First-principles data

PET-OMAD-S (machine-learned potential) gives CsNaSe in P-6m2 a cell volume (3 atoms) of 104.3 Å³. LDA predicts that B1 CaSe has a cell volume of 195.4 Å³ and a number of atoms in the cell of 8. r2SCAN predicts that Hg3TeO6 in Ia-3 has a cell volume (Z = 16) of 2504 Å³. PBEsol predicts that Ag4IBr3 in Pm-3m has a cell volume of 191.0 Å³ and a number of atoms in the cell of 8. GFN1-xTB (tight binding) gives hcp Ti a cell volume (2 atoms) of 36.59 Å³. PBEsol predicts that HfTi2N in Cmmm has a cell volume (Z = 2) of 115.5 Å³. PBEsol gives HfSe in P-6m2 a cell volume (2 atoms) of 37.49 Å³. r2SCAN predicts that LaZr2Cu in P4mm has a cell volume of 94.32 Å³ and a number of atoms in the cell of 4. r2SCAN+rVV10+SOC predicts that Zr5CuSn3 in P63/mcm has a cell volume of 376.4 Å³ and a number of atoms in the cell of 18. PBEsol predicts that HfTiZrNi4Sb4 in I-4 has a cell volume of 418.9 Å³, a number of formula units Z of 2 and a volume per atom of 19.04 Å³. r2SCAN+rVV10 predicts that Cu2Ga2S5 in P-3m1 has a cell volume (Z = 1) of 164.5 Å³. r2SCAN gives LiIn2AlF6 in Fm-3m a cell volume of 535.2 Å³, a number of formula units Z of 4 and a volume per atom of 13.38 Å³.